crystal & symmetry & case & theory & remark & result & measured \\
\hline
Cu$_{2}$MgSiO$_{4}$ & P$\bar{3}$m1, no. 164 & at 9 GPa & r²SCAN+D4 & - & calculated band gap 0.0 eV & - \\
nitratine (NaNO3) & R-3c & at 2.5 GPa & PBEsol & - & lowest optical phonon at the zone centre (negative if imaginary) 46.95 cm⁻¹ & - \\
HfZrC2 & I41/amd & - & r2SCAN & - & density of states within about 0.2 eV of the Fermi level 0.121 states/eV per atom & - \\
AgCu$_{2}$Al & P$\bar{3}$m1, no. 164 & - & EAM (force field) & - & lowest optical phonon at the zone centre (negative if imaginary) 58.94 cm⁻¹ & - \\
La$_{2}$MnVO$_{6}$ & R$\bar{3}$, no. 148 & - & r²SCAN+U & - & density 6.43 g/cm³; energy above competing phases 9 meV/atom & - \\
Li$_{7}$Ca$_{2}$CuN$_{4}$ & Imm2, no. 44 & - & r2SCAN & - & formation energy -0.6 eV/atom & - \\
LiPa3S8 & Amm2 & - & r²SCAN+rVV10 & without LO-TO splitting & highest zone-center phonon 397 cm-1 & - \\
RbCuO & I4/mmm, no. 139 & - & r²SCAN+rVV10 & - & density 4.30 g/cm³; energy above competing phases -55 meV/atom; cohesive energy 3.68 eV/atom & - \\
BeB4O4N2 & C222 & - & r2SCAN & - & formation energy -2.1 eV/atom & - \\
Pa2UBi & P4/mmm & - & r2SCAN & - & largest atomic moment 1.92 μB; magnetisation 0.00 T; size of the spin polarisation at Fermi level 0.0 %; lead of parallel spins over the best other order -65 meV per magnetic atom & - \\
CaGeO3 & I4/mcm & - & r2SCAN & - & density 5.16 g/cm³; energy above competing phases 78 meV/atom; cohesive energy 5.35 eV/atom & CaGeO3 (perovskite, Pnma): density = 5.17 g/cm³ \\
LiVH$_{4}$ & P4/mmm, no. 123 & no spin & r2SCAN & - & density 2.67 g/cm³; cohesive energy 2.81 eV/atom; states at Fermi level 0.11 per eV per atom & - \\